DFT results

* K2RbCsCl4 [P2/m, #10]: HSE06 cell volume 287.9 Å³, number of formula units Z 1
* Li3B13N14 [P1, #1]: r²SCANh cell volume (60 atoms) 576.0 Å³, volume per atom 9.600 Å³